Computed values

At the r²SCAN+rVV10 level, trigonal W2TeSe3 in P3m1 shows a net spin moment of 0.0 μB/atom.